First-principles data

Calculations on an arsenic substitutional on sulfur (AsS) (site 2 of 8) in SnTi₂ZrS₈ [P3m1] (1 out of 24) with r2SCAN+D3(BJ) yield a substitution energy of 3.0 eV.
With r2SCAN+SOC, we obtain for La₄N₂S₃ [Pnnm] a undoped Seebeck coefficient (900 K) of -232 μV/K.
Calculations on In₂BP₃O₁₂ [P6₃/m] with evGW0 from r2SCAN yield a least direct gap by evGW0 of 7.85 eV.
Calculations on a zinc substitutional on gallium (ZnGa) in NbGaO₄ [C2/m] (16.7% Zn doping) with hybrid DFT (HSE06) yield a calculated widest gap near the Fermi level of 3.370 eV, a calculated gap between filled and empty levels of 1.788 eV, a net spin moment of the cell of 1 μB and a largest spin moment on one atom of 0.756 μB.
Calculations on Ta₃InO₉ [P2₁/m] with DFT (r2SCAN) yield an elastic constant (C44) of 34.3 GPa, an elastic constant (C55) of 112 GPa, an elastic constant (C66) of 17.1 GPa, an elastic constant (C15) of -10.8 GPa, an elastic constant (C25) of -0.8 GPa and an elastic constant (C35) of -34.7 GPa.
With HSE06+SOC, we obtain for positive charge carriers (holes) in Ta₂Ba₂O₇ [Cmcm] a Seebeck coefficient at 300 K (doping 1e+18 per cm³) of 655 μV/K, a Seebeck coefficient at 300 K (doping 1e+19 per cm³) of 458 μV/K, a Seebeck coefficient at 300 K (doping 1e+20 per cm³) of 269 μV/K and a Seebeck coefficient at 300 K (doping 1e+21 per cm³) of 110 μV/K.
With DFT (r2SCAN), we obtain for VScGe [I4/mmm] a resistivity times mean free path along worst axis of 64.6 ×10⁻¹⁶ Ω m².
With r2SCAN+rVV10 with HSE06 band edges, we obtain for cubic ZnSe(110)/rock-salt MgO(100), lattice match 2 a valence offset (film less substrate) of 0.472 eV and a conduction offset (film less substrate) of -3.88 eV.
With r2SCAN+rVV10, we obtain for MgCaBaTe₃ [Cmcm] a mean Bader charge (Ba) of 1.44 e, a mean Bader charge (Ca) of 1.47 e, a mean Bader charge (Mg) of 1.59 e and a mean Bader charge (Te) of -1.50 e.
With DFT (r2SCAN), we obtain for RhNi₂Mn [I4̄m2] a nearest neighbours (Mn–Ni) of 2.57 Å and a nearest neighbours (Ni–Rh) of 2.57 Å.
Calculations on AgSc₃Mg₂ [P4/mmm] with PBEsol+SOC yield a density of states within about 0.2 eV of the Fermi level of 1.083 states/eV per atom.
With DFT (r2SCAN), we obtain for La5AgGa4 [P4/mmm] a shear modulus of 25.9 GPa, a Young's modulus of 67.3 GPa, a Poisson ratio of 0.30, a density of 6.65 g/cm³, a hydrostatic bulk modulus of 55.2 GPa and a universal anisotropy index of 0.89.
Calculations on MgMn2Te4 [Fd-3m] with r2SCAN+rVV10 yield a mean phonon frequency (Mg) of 227 cm-1, a mean phonon frequency (Mn) of 157 cm-1 and a mean phonon frequency (Te) of 91 cm-1.
Calculations on SnTi₄GeAs₂Te₄ [I4̄2m] (under an applied pressure of 3 GPa) with r2SCAN+D3(BJ) yield a lowest optical phonon at the zone centre (negative if imaginary) of 73.64 cm⁻¹.
With DFT (r2SCAN), we obtain for Au₂Pd₂Ta [C2/m] (remark: metallic, and in good metals electrons carry most of the heat) a bulk over shear modulus of 2.72, a longitudinal sound speed of 4.34 km/s, a transverse sound speed of 2.16 km/s, a mean sound speed of 2.42 km/s, a Debye temperature of 285 K and a minimum lattice thermal conductivity of 0.76 W/(m K).
With r2SCAN+rVV10, we obtain for MgDyKBr₆ [P3̄1c] an electron effective mass of 2.20 electron masses.